Calculated properties

crystal	space group	theory	result
FeSn2	P4/mmm	DFT-PBEsol	unit-cell volume 57.55 Å³; number of atoms in the cell 3
Ca5 Pt4	C2/m	MACE-MPA-0 (machine-learned potential)	unit-cell volume (Z = 2) 437.8 Å³; volume per atom 24.32 Å³